Compound  Space group  Functional  Result
Zr2Co3Ge  P63/mmc  r2SCAN meta-GGA  occupation n_4d per Zr atom 3.2; band center ε_4d − E_F of occupied Zr states -2.47 eV; occupation n_3d per Co atom 7.9; band center ε_3d − E_F of occupied Co states -1.84 eV; occupation n_4s per Ge atom 1.4; band center ε_4s − E_F of occupied Ge states -9.78 eV
C10H17IO5  P21  r2SCAN+rVV10  occupation n_5p per I atom 5.0; occupied I 5p band center relative to the valence band maximum -0.87 eV
C15 PrPt2  -  r2SCAN meta-GGA  occupation n_5d per Pr atom 2.2; band center ε_5d − E_F of occupied Pr states -3.21 eV; occupation n_5d per Pt atom 8.9; band center ε_5d − E_F of occupied Pt states -3.54 eV
BiGa2AlO6  C2/c  r2SCAN meta-GGA  occupation n_6s per Bi atom 1.8; occupied Bi 6s band center relative to the valence band maximum -7.91 eV; occupation n_6p per Bi atom 1.2; occupied Bi 6p band center relative to the valence band maximum -3.50 eV; occupation n_4s per Ga atom 0.5; occupied Ga 4s band center relative to the valence band maximum -5.93 eV